Simulation summary

According to r²SCAN, tetragonal SeSiTh [I4/mmm] has a colour CIELAB (L*) of 66, a colour CIELAB (a*) of -2, a colour CIELAB (b*) of -6 and a colour CIELAB (C*) of 7.
At the r²SCAN level, trigonal CGa4N3Zr8 [P-3m1] shows a colour CIELAB (L*) of 78, a colour CIELAB (a*) of -2, a colour CIELAB (b*) of 0.00 and a colour CIELAB (C*) of 2.
According to r²SCAN, L12-ordered CrPt3 has a colour CIELAB (L*) of 85, a colour CIELAB (a*) of -2, a colour CIELAB (b*) of 6 and a colour CIELAB (C*) of 6.
According to r²SCAN, orthorhombic Hf-Ir-Zn compound HfIrZn [Cmcm] has a colour CIELAB (L*) of 71, a colour CIELAB (a*) of 3, a colour CIELAB (b*) of 1 and a colour CIELAB (C*) of 3.